Calculated properties

InGeS in R-3m
functional: r2SCAN+rVV10
shear modulus G: 23 GPa
Young's modulus of elasticity: 57 GPa

Ca3Y3N5 in P-1
functional: r2SCAN
ΔE_hull: 91 meV per atom
cohesive energy: 5.28 eV/atom
ρ: 4.08 g/cm3

MnFeRu2 in Imm2
functional: r2SCAN
EFG tensor eigenvalue Vzz for Mn: -0.38 ×10²¹ V/m²
(Vxx − Vyy)/Vzz at the Mn site: 0.74
absolute value of eQV_zz/h at the manganese nucleus: 3.02 MHz
highest NQR transition frequency for Mn: 0.833 MHz
EFG tensor eigenvalue Vzz for Fe: 1.72 ×10²¹ V/m²
(Vxx − Vyy)/Vzz at the Fe site: 0.74

CaAg2Au in Cmcm
functional: r2SCAN
hyperbolic bandwidth: 0.00 eV
average interband ε₂ between 800 and 2500 nm: 40

kesterite-type MgCu2SnSe4, [110], [001] shear strain component = +4.5%
functional: r2SCAN
mean NN distance: 2.454 Å
minimum first-shell distance around Cu: 2.408 Å
longest Cu–X distance (X = first-shell neighbor): 2.438 Å

(1 0 0)-oriented C12H12Dy2N2O16 surface in P-1, top layer H (out of CH2O), then CH, H (out of HN), H, H, half a layer of O, H, N (out of HN), C (out of CH) and C, from the bulk band edges
functional: HSE06
remark: 4f levels left out
valence band maximum below the vacuum level: 6.42 eV

YAgS2 in P2/m, (100) surface, 13.0 Å film
functional: r2SCAN
valence band maximum below the vacuum level: 5.19 eV

Y5V2O12 in P-1
functional: r2SCAN+U
highest magnetic moment on any atom: 0.40 Bohr magnetons
magnetisation μ0M: 0.00 T
FM stabilisation energy against the most favourable competing order: -4 meV per magnetic atom

PuSn3 in Pm-3m
functional: r2SCAN
net magnetic moment μ: 0.00 μB/atom

Ni3Ti2Te3O16 in Cm
functional: HSE06
calculated E_gap: 2.09 eV

CoNi2InB in P4/mmm
functional: r2SCAN
Co-3d N(EF) per eV per Co atom: 0.53
Ni-3d N(EF) per eV per Ni atom: 0.49
In-5s N(EF) per eV per In atom: 0.015
In-5p N(EF) per eV per In atom: 0.19
B-2p N(EF) per eV per B atom: 0.24

Ru2NiSn3 in Cmmm
functional: PBEsol
remark: without LO-TO splitting
ω_max(Γ): 253 1/cm

YbOs2Si2 in I4/mmm
functional: r2SCAN
largest sphere-integrated spin magnetisation: 0.32 Bohr magnetons

Ti3VN4 in Pm-3m, N diffusion via vacancies, path: the easiest
functional: r2SCAN on a learned potential's paths
migration energy barrier: 3.31 eV

LaMnSbO6 in P312
functional: r2SCAN+U and HSE06
highest longitudinal piezoelectric constant e: 0.50 C/m²
maximum longitudinal piezoelectric strain constant: 4.3 pC/N
highest piezoelectric d constant for shear deformation: 9.3 pC/N
magnitude of the hydrostatic piezoelectric coefficient dh: 0.0 pC/N
piezoelectric voltage constant g33 maximized over crystal orientation: 28.6 mV m/N
(k_t²)_max: 0.6 %

Ca3SiO4Cl2 in P21/c
functional: r2SCAN
incompressibility: 45 GPa

PaRu3H in Pm-3m
functional: r2SCAN
atomic volume: 13.3 Å³/atom

AgCu2AlS4 in I-42m
functional: PBEsol
remark: without LO-TO splitting
ω_max(Γ): 440 1/cm

Ge2SiS6 in Ibam, CB electrons
functional: r2SCAN + SOC
thermoelectric power at 900 K and a carrier density of 1e+18 cm⁻³: -699 μV/K
thermoelectric power at 900 K and a carrier density of 1e+19 cm⁻³: -501 μV/K
thermoelectric power at 900 K and a carrier density of 1e+20 cm⁻³: -304 μV/K
thermoelectric power at 900 K and a carrier density of 1e+21 cm⁻³: -120 μV/K

TaMn2B4 in Immm, neutral Vac_Ta center, tantalum-rich environment
functional: r2SCAN
formation energy before relaxation: 3.47 eV
ΔM_tot: 0.5 Bohr magnetons

BaRuAl3 in Pm-3m
functional: r2SCAN
Ba-5d N(EF) per eV per Ba atom: 0.80
Ru-4d N(EF) per eV per Ru atom: 0.46
Al-3p N(EF) per eV per Al atom: 0.18

Cu2CdSiSeS3 in Cm
functional: r2SCAN
remark: signs depend on the cell's orientation
r51 (ionic): -0.78 pm/V
r13 (ionic): -0.39 pm/V
r42 (ionic): 1.08 pm/V
r23 (ionic): 0.56 pm/V
r11 (ionic): -0.12 pm/V
r33 (ionic): 0.21 pm/V

2H-AgGaO2 in P63/mmc
functional: r2SCAN
highest infrared-active longitudinal optical mode frequency: 687 1/cm

CsRbThBaS4 in P2/m, fixed CsRbThPbS4 cell
functional: r2SCAN
wavenumber of the lowest-lying optical phonon at the Brillouin zone centre (negative if imaginary): 47.70 1/cm